Computed values

VNi9In2 [P4/mmm] | DFT (r2SCAN) | cell volume V (12 atoms) 143.9 Å³
Th2S3 [Pnma] | r2SCANh | cell volume (Z = 4) 469.0 Å³
Hf4Al3 [P6/mmm] | DFT (r2SCAN) | conventional cell volume (Z = 1) 133.3 Å³
Co2NiAl3 [P3m1] | EAM (force field) | cell volume V (Z = 1) 74.09 Å³